1. La4AlSbN [Cmcm]: r2SCAN+rVV10 total spin magnetic moment with spin-orbit coupling 0.71 μB per formula unit
2. Fe4Pt5 [I4/mmm], neutral Fe vacancy, 27-atom cell, Pt-rich: r2SCAN meta-GGA E_form 0.80 eV
3. trigonal Y3CBiN [No. 164]: r2SCAN meta-GGA interband ε_2 averaged over 800–2500 nm 22
4. tetragonal FrBa2Cr2F11 [No. 139]: r2SCAN+U volume per atom 17.4 Å³ per atom
5. monoclinic Sb2OSe2 [No. 12], positive charge carriers (holes): HSE06+SOC Seebeck coefficient at 300 K and a carrier concentration of 1e+18 cm⁻³ 670 uV/K, Seebeck coefficient at 300 K and a carrier concentration of 1e+19 cm⁻³ 472 uV/K, Seebeck coefficient at 300 K and a carrier concentration of 1e+20 cm⁻³ 277 uV/K, Seebeck coefficient at 300 K and a carrier concentration of 1e+21 cm⁻³ 103 uV/K
6. orthorhombic GaVO4 [No. 63], hydrogen interstitial defect, under the most favorable growth conditions for the defect: r2SCAN with HSE06 band edges formation energy (E_F = E_g/2) 0.24 eV
7. orthorhombic KLi2As [No. 59], bands: hse06, direction: fastest, kelvin: 300, field: 100, length: 50, screening: 0.128: ensemble Monte Carlo (on r2SCAN's valleys corrected by HSE06, with an input set by hand) (remark: with an input chosen by hand) electron v_d,max 1.27 10⁷ cm/s, applied field needed to bring electrons to 90% of their highest drift velocity 96 kV/cm, field strength at which the electron drift velocity v_d peaks 130 kV/cm, electron drift velocity reduction from E_peak to 2E_peak 32 %, electron v_d (100 kV/cm) 1.18 10⁷ cm/s, electron ⟨E⟩ at 100 kV/cm 0.160 eV
8. (0001) hexagonal Ca5Ni15B4 surface [No. 194], Ni termination above Ca, 3 Ni and 2 B: r2SCAN meta-GGA workfunction 3.12 eV
9. NaTeF5 [Pnma], (102) surface: r2SCAN+rVV10 (remark: perhaps lowered by a distortion) surface formation energy 0.32 J/m²
10. monoclinic Ca2In5Bi5 [No. 12]: r2SCAN+rVV10 real part of the dielectric function at 633 nm -6.9, imaginary part of the dielectric constant at a wavelength of 633 nm 27
11. orthorhombic NaW2O2Cl6 [No. 44]: r2SCAN+U+rVV10 volume per atom 21.2 Å³ per atom
12. (11-20) hexagonal LuCo3B2 surface [No. 191], half a layer of Co termination above LuCoB2: r2SCAN meta-GGA workfunction 4.21 eV
13. Y4Se7S [P1]: r2SCAN meta-GGA yttrium 4d occupation number per atom 1.8, selenium 4p occupation number per atom 4.5, occupied Se 4p band center relative to the valence band maximum -3.50 eV, sulfur 3p occupation number per atom 4.8, occupied S 3p band center relative to the valence band maximum -3.30 eV
14. cubic Cd3BeTe4 [No. 215], cadmium-on-tellurium antisite: r2SCAN+rVV10 with HSE06 band edges zero-phonon line (ZPL) for electron capture at q = +1 1.26 eV, lattice reorganization energy λ (e⁻ capture, initial q = +1) 0.60 eV, average vibrational quantum for electron capture by a centre of charge +1 20 meV, lower bound on the HR factor for electron capture at charge +1 29.5, classical energy barrier to non-radiative electron capture by the defect in charge state +1 0.18 eV, free-to-bound emission peak (radiative electron capture, initial q = +1) 0.66 eV
15. Ag2Au2SnPbO4 [C2]: r2SCAN meta-GGA (remark: doubtful) mean electronic dielectric constant ε_∞ 7.762, mean long-wavelength refractive index 2.786
16. (010) orthorhombic BaPtBi3 surface [No. 31], 6.5 Å thick: DFT (PBEsol) surface formation energy 0.36 J/m²
17. tetragonal Sr2Rh4GeAs3 [No. 115]: r2SCAN meta-GGA spectral width of the indefinite-permittivity range 0.00 eV, interband ε_2 averaged over 800–2500 nm 39
18. Rb3KZn2Pb2 [Pm]: r2SCAN shifted to the HSE06 gap static refractive index n(0) 3.40, optical permittivity ε_opt 11.6, 589 nm refractive index 4.14, birefringence in the long-wavelength limit 0.711, birefringence at 589 nm 2.552, optical absorption edge at 1 μm⁻¹ (direct transitions only) 0.83 eV
19. 3C-SiC, hydrogen interstitial defect complexed with a carbon vacancy: HSE06 hybrid DFT (remark: the atom fills the vacancy) (+/3+) thermodynamic transition level above the valence band edge 0.90 eV, (+/3+) thermodynamic transition level below the conduction band edge 1.32 eV
20. α-Al2O3 [R-3c], C on Al's site next to Cl on O's site: HSE06 hybrid DFT (remark: C_Al–Cl_O(-2) can rearrange into a lower defect; C_Al–Cl_O(-2) has rearranged away from the named sites; C_Al–Cl_O can rearrange into a lower defect) (2−/0) thermodynamic transition level above the valence band edge 5.34 eV, (2−/0) thermodynamic transition level below the conduction band edge 2.76 eV
21. tetragonal CaMn4Sn6 [No. 121]: r2SCAN meta-GGA NN Mn–Sn separation 2.62 Å, NN Ca–Sn separation 3.52 Å
22. monoclinic BiRuO4 [No. 7]: r2SCAN and PBEsol+U static relative permittivity 56.5
23. rhombohedral PtAu [No. 166]: Ziman's formula (on r2SCAN's electron-phonon coupling, with PBEsol's spin-orbit correction) temperature coefficient of the phonon-limited resistivity at 300 K (r2SCAN, with any spin-orbit correction) 0.346 % per K
24. tetragonal ZnCrSi4O10 [No. 130]: r2SCAN+U m_e* (DOS) 0.55 mₑ, CB effective density of states at 300 K 1e+19 cm⁻³, energy of the next same-spin conduction band above the lowest conduction band 0.26 eV, energy offset ΔE to the next same-spin valence band 0.00 eV
25. triclinic RbAg2OsBr8 [No. 2]: r2SCAN+rVV10 NN Os–Br separation 2.45 Å, NN Ag–Br separation 2.66 Å, NN Rb–Br separation 3.39 Å
26. rhombohedral Zn3GaAlSe6 [No. 146], nitrogen atom occupying a selenium lattice site, 9b site (0.0, 0.34, 0.13): r2SCAN with HSE06 band edges (remark: further charges may be stable) (−/0) thermodynamic transition level above the valence band edge 0.50 eV, (−/0) thermodynamic transition level below the conduction band edge 2.08 eV
27. tetragonal CaRhGa3 [No. 107]: DFT (PBEsol) lowest zone-centre optic mode frequency (negative when imaginary) 83.47 cm⁻¹, 300 K lattice-scattering resistivity in the basal plane 26.73 micro-ohm cm, c-axis ρ_e-ph at 300 K 33.54 micro-ohm cm, λ 0.801, 300 K electron mean free path 4.098 nm
28. orthorhombic TaCoMo [No. 74], superlattice with a 1 + 1 repeat: MS-B86bl D(E) averaged from about 0.4 eV below to about 0.4 eV above E_F 1.091 states/eV per atom
29. tetragonal Ta2NbB2 [No. 127]: r2SCAN meta-GGA imaginary dielectric function ε_2 (interband only) at 3 eV 18, imaginary dielectric function ε_2 (interband only) at 5 eV 13
30. orthorhombic Ca3PbSe4 [No. 47]: DD-r2SCANH with spin-orbit coupling theoretical bandgap 2.24 eV
31. monoclinic PbV2O6 [No. 12], T = 300 K: r2SCAN+rVV10 lattice thermal conductivity along the b axis 4.0 W/(m·K)
32. tetragonal Si3Ge(210) [diamond structure (310)]/tetragonal CdSiAs2(110) interface: r2SCAN+rVV10 W_sep 1.81 J/m², d_min (film–substrate) 2.36 Å, interface dipole 0.219 eV